Calculated properties

Formula & Space group & Case & Method & Remark & Result \\
\hline
chalcopyrite CuGaSe2 & I-42d & Tm on Cu's site, in the growth that favours it most & r²SCAN with HSE06 band edges & further charges may be stable & E$_{form}$ at the VBM (q = +2) 1.04 eV; E$_{form}$ at the VBM (q = +1) 2.35 eV; E$_{form}$ at the VBM (q = 0) 3.66 eV \\
Na$_{2}$PtSe$_{2}$ & No. 36 & platinum self-interstitial (Pt$_{\mathrm{i}}$), at the allowed chemical potentials that minimize its formation energy & r²SCAN with HSE06 band edges & further charges may be stable & E$_{form}$ at the VBM (q = +2) 0.82 eV; E$_{form}$ at the VBM (q = +1) 0.90 eV; E$_{form}$ at the VBM (q = 0) 1.48 eV \\
AcBi$_{3}$S$_{6}$ & No. 11 & bismuth on the actinium site (Bi$_{\mathrm{Ac}}$), at the allowed chemical potentials that minimize its formation energy & r²SCAN+rVV10 with HSE06 band edges & further charges may be stable & E$_{form}$ at the VBM (q = 0) 0.14 eV \\
Ag2P3 & C2/m & P vacancy, site 8j at 0.17 0.38 0.68, in the growth that favours it most & r²SCAN with HSE06 band edges & - & E$_{form}$ at the VBM (q = +1) 1.27 eV; E$_{form}$ at the VBM (q = 0) 2.09 eV; E$_{form}$ at the VBM (q = -1) 2.63 eV \\
Bi$_{2}$GeO$_{5}$ & No. 36 & bismuth vacancy (V$_{\mathrm{Bi}}$), at the allowed chemical potentials that minimize its formation energy & r²SCAN with HSE06 band edges & further charges may be stable & E$_{form}$ at the VBM (q = +3) 2.45 eV; E$_{form}$ at the VBM (q = +2) 2.83 eV; E$_{form}$ at the VBM (q = +1) 3.58 eV; E$_{form}$ at the VBM (q = 0) 4.91 eV; E$_{form}$ at the VBM (q = -1) 6.42 eV; E$_{form}$ at the VBM (q = -3) 8.53 eV \\
LiGeSe$_{2}$ & No. 2 & phosphorus incorporated on the selenium sublattice (P$_{\mathrm{Se}}$), Wyckoff position 2i (0.29, 0.78, 0.4), at the chemical potential limit that most favours the defect & r²SCAN with HSE06 band edges & further charges may be stable & E$_{form}$ at the VBM (q = 0) 1.09 eV; E$_{form}$ at the VBM (q = -1) 1.86 eV \\
KNaLaNbO$_{5}$ & No. 129 & promethium incorporated on the sodium sublattice (Pm$_{\mathrm{Na}}$), at the allowed chemical potentials that minimize its formation energy & r²SCAN with HSE06 band edges & - & E$_{form}$ at the VBM (q = +2) -6.83 eV; E$_{form}$ at the VBM (q = +1) -2.67 eV; E$_{form}$ at the VBM (q = 0) 1.83 eV; E$_{form}$ at the VBM (q = -1) 7.12 eV \\
SrZn$_{2}$(AsO$_{4}$)$_{2}$ & No. 14 & zinc on the strontium site (Zn$_{\mathrm{Sr}}$), at the allowed chemical potentials that minimize its formation energy & r²SCAN with HSE06 band edges & - & E$_{form}$ at the VBM (q = 0) 1.45 eV; E$_{form}$ at the VBM (q = -1) 6.82 eV \\
LiTbSe2 & R-3m & Tb vacancy, in the growth that favours it most & r²SCAN with HSE06 band edges & further charges may be stable & E$_{form}$ at the VBM (q = +1) 1.63 eV; E$_{form}$ at the VBM (q = 0) 2.68 eV; E$_{form}$ at the VBM (q = -1) 3.07 eV; E$_{form}$ at the VBM (q = -2) 3.77 eV; E$_{form}$ at the VBM (q = -3) 4.49 eV \\
LiCuCO3 & P21/c & Li on Cu's site, in the growth that favours it most & r²SCAN with HSE06 band edges & - & E$_{form}$ at the VBM (q = 0) 0.43 eV; E$_{form}$ at the VBM (q = -1) 3.44 eV; E$_{form}$ at the VBM (q = -2) 6.11 eV \\
InGeS$_{3}$ & No. 162 & indium vacancy (V$_{\mathrm{In}}$), at the allowed chemical potentials that minimize its formation energy & r²SCAN+rVV10 with HSE06 band edges & further charges may be stable & E$_{form}$ at the VBM (q = +1) 3.28 eV; E$_{form}$ at the VBM (q = 0) 3.66 eV; E$_{form}$ at the VBM (q = -1) 4.69 eV; E$_{form}$ at the VBM (q = -2) 5.58 eV; E$_{form}$ at the VBM (q = -3) 7.08 eV \\
CdGaPS & No. 160 & gallium vacancy (V$_{\mathrm{Ga}}$), at the allowed chemical potentials that minimize its formation energy & r²SCAN with HSE06 band edges & - & E$_{form}$ at the VBM (q = +3) 1.00 eV; E$_{form}$ at the VBM (q = +2) 1.88 eV; E$_{form}$ at the VBM (q = +1) 2.06 eV; E$_{form}$ at the VBM (q = 0) 3.48 eV; E$_{form}$ at the VBM (q = -1) 4.74 eV; E$_{form}$ at the VBM (q = -2) 5.81 eV \\
Ti$_{2}$Pd$_{2}$AlSb & No. 122 & antimony vacancy (V$_{\mathrm{Sb}}$), at the allowed chemical potentials that minimize its formation energy & r²SCAN with HSE06 band edges & - & E$_{form}$ at the VBM (q = +1) 2.99 eV; E$_{form}$ at the VBM (q = 0) 3.52 eV; E$_{form}$ at the VBM (q = -1) 4.18 eV; E$_{form}$ at the VBM (q = -2) 4.97 eV; E$_{form}$ at the VBM (q = -3) 6.09 eV \\
Na2HfSi2O7 & P-1 & Na vacancy, site 2i at 0.24 0.39 0.11, in the growth that favours it most & r²SCAN with HSE06 band edges & further charges may be stable & E$_{form}$ at the VBM (q = 0) 1.55 eV; E$_{form}$ at the VBM (q = -1) 2.94 eV \\
triclinic CaSi$_{2}$O$_{5}$ & - & silicon self-interstitial (Si$_{\mathrm{i}}$), at the allowed chemical potentials that minimize its formation energy & r²SCAN with HSE06 band edges & - & E$_{form}$ at the VBM (q = -2) 17.72 eV \\
ordered Mg$_{0.25}$Cd$_{0.25}$Zn$_{0.5}$Se & No. 121 & thulium incorporated on the cadmium sublattice (Tm$_{\mathrm{Cd}}$), at the allowed chemical potentials that minimize its formation energy & r²SCAN+rVV10 with HSE06 band edges & - & E$_{form}$ at the VBM (q = +1) -0.38 eV; E$_{form}$ at the VBM (q = 0) 2.03 eV; E$_{form}$ at the VBM (q = -1) 5.14 eV \\
cobalt phosphoselenide & No. 61 & cobalt vacancy (V$_{\mathrm{Co}}$), at the allowed chemical potentials that minimize its formation energy & r²SCAN with HSE06 band edges & further charges may be stable & E$_{form}$ at the VBM (q = 0) 2.75 eV; E$_{form}$ at the VBM (q = -1) 3.52 eV \\
Al7BN8 & Cm & C on N's site, site 2a at 0.42 0 0.67, in the growth that favours it most & r²SCAN with HSE06 band edges & further charges may be stable & E$_{form}$ at the VBM (q = +3) -1.27 eV; E$_{form}$ at the VBM (q = +2) -0.57 eV; E$_{form}$ at the VBM (q = +1) 0.72 eV; E$_{form}$ at the VBM (q = 0) 1.95 eV; E$_{form}$ at the VBM (q = -1) 4.00 eV \\
CeSiO4 & I41/amd & Y on Ce's site, in the growth that favours it most & r²SCAN with HSE06 band edges & further charges may be stable & E$_{form}$ at the VBM (q = +1) 1.95 eV; E$_{form}$ at the VBM (q = 0) 1.79 eV; E$_{form}$ at the VBM (q = -1) 2.29 eV \\
Be4Te3Se & P-4m2 & interstitial Te, in the growth that favours it most & r²SCAN with HSE06 band edges & further charges may be stable & E$_{form}$ at the VBM (q = +2) 3.28 eV; E$_{form}$ at the VBM (q = +1) 3.11 eV \\
Cu2ZnGeTe4 & I-4 & Al on Ge's site, in the growth that favours it most & r²SCAN+rVV10 with HSE06 band edges & - & E$_{form}$ at the VBM (q = 0) 0.33 eV; E$_{form}$ at the VBM (q = -1) 0.35 eV \\
Ba2LaAg5S6 & C2/m & Y on Ba's site, in the growth that favours it most & r²SCAN with HSE06 band edges & - & E$_{form}$ at the VBM (q = +1) 0.31 eV; E$_{form}$ at the VBM (q = -1) 4.37 eV \\
Sc2S3 & Fddd & Sc vacancy, site 16g at 0.12 0.12 0.38, in the growth that favours it most & r²SCAN with HSE06 band edges & - & E$_{form}$ at the VBM (q = +1) 1.78 eV; E$_{form}$ at the VBM (q = 0) 2.99 eV; E$_{form}$ at the VBM (q = -1) 3.35 eV; E$_{form}$ at the VBM (q = -3) 5.26 eV \\
α-strontium metasilicate & - & nitrogen incorporated on the oxygen sublattice (N$_{\mathrm{O}}$), at (0.11, 0.31, 0.75), Wyckoff 8f, defect E$_{form}$ minimized over allowed chemical potentials & r²SCAN with HSE06 band edges & further charges may be stable & E$_{form}$ at the VBM (q = 0) 2.17 eV; E$_{form}$ at the VBM (q = -1) 4.64 eV \\